DFT results

* Ag5Mg5Sr2 [Pmmm]: r2SCAN modulus of rigidity 21.6 GPa, elastic modulus 56.1 GPa, negative ratio of transverse to axial strain 0.30, mass density 4.92 g/cm³, bulk modulus 46.1 GPa, elastic anisotropy (universal index) 0.18